First-principles data

HfGe2N4(110) in P4_122 by r2SCAN => surface energy per unit area 1.41 J/m2
chalcopyrite cadmium germanium phosphide(211) by r2SCAN => surface energy per unit area 0.81 J/m2
AgCd2AlO4(100) in I-42m, 5.1 Å thick layer by HSE06 => surface energy per unit area 1.20 J/m2
Cu3AlGeS5(010) in P1 by r2SCAN => surface energy per unit area 0.53 J/m2
LaIrSn(21-30) in P-62m by r2SCAN => surface energy per unit area 1.18 J/m2
Sr-åkermanite (strontium magnesium disilicate) in P-42_1m, (201)-oriented surface by r2SCAN => surface energy per unit area 1.21 J/m2
Ge3As2P in C2/m, (20-1) surface, ending in P over 2 As by r²SCAN+rVV10 => surface energy per unit area 0.17 J/m2
FeNiP in Pnma, (111) surface by r2SCAN => surface energy per unit area 1.66 J/m2
LaMnCoGe2(001) in I-4m2, outermost layer a half-occupied layer of La, subsurface Ge by r2SCAN => surface energy per unit area 1.32 J/m2
Hf2NbAl in Cmcm, (001) surface by r2SCAN => surface energy per unit area 2.07 J/m2
2H-YCuO2(21-30) in P6_3/mmc by r2SCAN => surface energy per unit area 1.05 J/m2
Fe7GaAl4 in P-3m1, (10-14) surface by r2SCAN => surface energy per unit area 1.76 J/m2